Computed values

At the DFT (PBE) level, LaLuAl₂O₆ in #164 shows a volume of the unit cell of 125.4 Å³ and a number of formula units Z of 1.

According to r2SCAN+rVV10, K₂Y₂ZrS₆ in #12 has a unit cell volume (Z = 2) of 584.3 Å³.

According to r2SCAN meta-GGA, CaRh5As3 in Cmcm has a cell volume V of 614.5 Å³, a number of atoms in the cell of 36 and a volume per atom of 17.07 Å³.

At the DFT (PBEsol) level, SnGeSiN₄ in #6 shows a unit cell volume of 178.2 Å³ and a number of formula units Z of 2.

At the DFT (PBEsol) level, Ca4Hf3ZrTe12 in P-1 shows a cell volume V (20 atoms) of 593.7 Å³ and a volume per atom of 29.68 Å³.

At the PET-OMAD-S (machine-learned potential) level, TaNb₂Si₄Ge₂ in #1 shows a unit-cell volume of 133.8 Å³ and a number of formula units Z of 1.

According to r2SCAN+rVV10, β-Mn₂V₂O₇ in #12 (remark: not the ground state) has a unit cell volume (22 atoms) of 269.4 Å³.

At the HSE06 hybrid DFT level, RbCl₂ in #139 shows a unit cell volume (12 atoms) of 464.3 Å³.

According to r2SCAN+rVV10, LiAu(IO₃)₄ in #2 has a volume of the conventional unit cell of 265.1 Å³, a number of formula units Z of 1 and a volume per atom of 14.73 Å³.

According to r2SCAN meta-GGA, Ca₇La₂Os in #164 has a cell volume (Z = 1) of 416.9 Å³ and a volume per atom of 41.69 Å³.

At the r2SCAN meta-GGA level, HgZn4SeTe4 in Cm shows a volume of the conventional unit cell of 570.4 Å³, a number of atoms in the cell of 20 and a volume per atom of 28.52 Å³.

At the r2SCAN+rVV10 level, Na₂Mg(SeO₄)₂·2H₂O in #2 shows a volume of the conventional unit cell (19 atoms) of 200.5 Å³.